First-principles data

AMSET without the carriers' screening of phonons (r2SCAN's bands fitted to HSE06's, with spin-orbit coupling) gives ordered InSe₀.₇₅S₀.₂₅ (P6₃mc, No. 186) a POP share of the total electron scattering rate at room temperature (pure crystal) of 97 %, a thermoelectric power factor (PF) anisotropy ratio, best/worst axis, with electron doping optimised for the best axis (AMSET, T = 300 K) of 1.2, an n-type PF_max at room temperature (AMSET, best axis) of 4.2 μW/(cm K²), an electrical conductivity at an electron concentration of 10¹⁹ cm⁻³ and 300 K (AMSET) of 345 S/cm and a μe (n = 10¹⁹ cm⁻³, 300 K, AMSET) of 215 cm2/V·s.